{"formula": "Rb2NaBa2BiI4", "sg": "P2/m, No. 10", "xc": "DFT (r2SCAN)", "cell volume V (Z = 2) [Å³]": 968.2}